compound & symmetry & case & method & remark & result \\
\hline
tetragonal MgZr4N5 & I4/m, no. 87 & - & r2SCAN & - & magnetization M 0.00 μB/atom \\
orthorhombic LuMnSi & Pnma, no. 62 & - & r2SCAN & - & optical dielectric constant (real part, 633 nm) 2.4; dielectric loss factor ε″ at 633 nm wavelength 15 \\
La2Si2O7 & C2/m & holes & r²SCAN + spin-orbit coupling & - & 600 K Seebeck coefficient when doped to 1e+18 carriers per cubic centimeter 789 μV/K; 600 K Seebeck coefficient when doped to 1e+19 carriers per cubic centimeter 591 μV/K; 600 K Seebeck coefficient when doped to 1e+20 carriers per cubic centimeter 394 μV/K; 600 K Seebeck coefficient when doped to 1e+21 carriers per cubic centimeter 204 μV/K \\
InCrF6 & C2/m & - & r²SCAN+U+rVV10 & - & effective hole mass mh parallel to [10−1] 5.8 m_e; effective hole mass mh parallel to [101] 9.6 m_e \\
Sr2CrN3 & P-1 & - & r2SCAN & - & mean Bader charge on strontium atoms 1.50 e; mean Bader charge on chromium atoms 1.58 e; mean Bader charge on nitrogen atoms -1.53 e \\
monoclinic CoRhTiSe4 & Cm, no. 8 & - & r2SCAN & without LO-TO splitting & top zone-centre optical mode 321 cm-1 \\
rhombohedral Y2SiTe & R-3m, no. 166 & - & r²SCAN+rVV10 & - & σ_abs/V for a small spherical nanoparticle in water at λ = 400–700 nm 15 μm²/μm³; σ_abs/V for a small spherical nanoparticle in water at λ = 700–1350 nm 5.8 μm²/μm³ \\
Ca2Au2Zn & Immm & - & r2SCAN & - & perceptual lightness L* 88; CIELAB red-green coordinate a* 0.00; CIE b* 9; colour coordinate C* (CIELAB) 9 \\